Calculated properties

According to PET-OMAD-S (machine-learned potential), Zr2VC3 in P-3m1 has a cell volume V (Z = 1) of 67.61 Å³.

At the DFT-LDA level, NaInSnF6 in P312 (remark: doubtful: it relaxed to a cell whose proportions differ from the given one's by over 8%) shows a volume of the conventional unit cell (9 atoms) of 141.3 Å³ and a volume per atom of 15.71 Å³.

At the HSE level, trigonal SnB2O3F2 in P31m, No. 157 shows a unit cell volume (8 atoms) of 86.18 Å³.

According to r2SCAN+D4, LiYBr in R-3m has a conventional cell volume (hexagonal axes) of 480.6 Å³ and a number of formula units Z of 6.